| compound | space group | functional | result |
|---|---|---|---|
| Fe4ZrP2 | P42/mnm, No. 136 | r²SCAN+rVV10 | unit cell volume (Z = 2) 177.9 Å³ |
| MgAl2Si6O16 | P1 | r2SCAN | unit cell volume 344.5 Å³; number of atoms in the cell 25; volume per atom 13.78 Å³ |
| Pd4Au3 | R-3m | r2SCAN | unit cell volume (hexagonal axes) 337.9 Å³; number of atoms in the cell 21; volume per atom 16.09 Å³ |
| BaSbO3 | C2/m | MACE-MPA-0 (machine-learned potential) | unit cell volume 319.2 Å³; number of formula units Z 4 |
| Bi6Sn3Ce2La | C2/m, No. 12 | r2SCAN | unit cell volume 701.7 Å³; number of atoms in the cell 24; volume per atom 29.24 Å³ |
| AcScGe | I4/mmm | r2SCAN | unit cell volume (Z = 4) 334.4 Å³ |
| SnGa3Pt2 | R3m, No. 160 | PBE | unit cell volume (hexagonal axes, 18 atoms) 352.3 Å³ |
| BiTiSr2O6 | P4/mmm, No. 123 | vdW-DF2 | unit cell volume (Z = 1) 154.0 Å³ |